Compound & Space group & Functional & Result \\
\hline
In$_{2}$WO$_{3}$ & P$\bar{1}$, triclinic & r²SCAN & volume of the conventional unit cell 621.0 Å³; number of formula units Z 6 \\
Ag2Sb2MnS6 & C2/m & PBEsol & unit cell volume 442.6 Å³; number of atoms in the cell 22; volume per atom 20.12 Å³ \\